MACE-MPA-0 (machine-learned potential) gives Ba₂PbTi₃O₉ (P4/mmm, #123) a conventional cell volume (15 atoms) of 194.0 Å³ and a volume per atom of 12.93 Å³. PBEsol predicts that LiAsF6 (R-3) (remark: doubtful) has a conventional cell volume (hexagonal axes) of 294.0 Å³, a number of atoms in the cell of 24 and a volume per atom of 12.25 Å³.